{"formula": "YFe4Ge6", "sg": "I-42m, #121", "xc": "r2SCAN meta-GGA", "volume of the unit cell [Å³]": 338.1, "number of formula units Z": 2}
{"formula": "ZnO", "sg": "P3m1, #156", "xc": "r2SCAN meta-GGA", "volume of the unit cell (10 atoms) [Å³]": 118.0}
{"formula": "cubic perovskite CsCaCl3", "xc": "r2SCANh", "volume of the unit cell (Z = 1) [Å³]": 158.1}
{"formula": "Ba4Hg2BiAsSb2", "sg": "Pm, #6", "xc": "PET-OMAD-S (machine-learned potential)", "volume of the unit cell [Å³]": 354.5, "number of formula units Z": 1, "volume per atom [Å³]": 35.45}
{"formula": "Ni2AlIn", "sg": "Pmma, #51", "xc": "r2SCAN meta-GGA", "volume of the unit cell [Å³]": 370.2, "number of formula units Z": 6, "volume per atom [Å³]": 15.42}
{"formula": "Ti2InB2", "sg": "P-6m2, #187", "xc": "DFT (PBE)", "volume of the unit cell (5 atoms) [Å³]": 65.25}
{"formula": "BaScGeF", "sg": "P4/nmm, #129", "xc": "HSE06 hybrid DFT", "volume of the unit cell [Å³]": 203.6, "number of formula units Z": 2, "volume per atom [Å³]": 25.45}
{"formula": "hexagonal antiperovskite BiBa3N", "xc": "r2SCAN meta-GGA", "volume of the unit cell (10 atoms) [Å³]": 344.0}
{"formula": "Rh5IrSe8", "sg": "P2/m, #10", "xc": "r2SCAN meta-GGA", "volume of the unit cell [Å³]": 782.9, "number of formula units Z": 3}
{"formula": "YTi2AlN4", "sg": "P-42m, #111", "xc": "PET-MAD-S 1.6 (machine-learned potential)", "volume of the unit cell (8 atoms) [Å³]": 103.5, "volume per atom [Å³]": 12.93}
{"formula": "NbAu", "sg": "P4/mmm", "xc": "MACE-MPA-0 (machine-learned potential)", "volume of the unit cell (Z = 1) [Å³]": 36.42}
{"formula": "K2SI3Br3", "sg": "Fmm2, #42", "xc": "SCAN", "volume of the unit cell (36 atoms) [Å³]": 1250}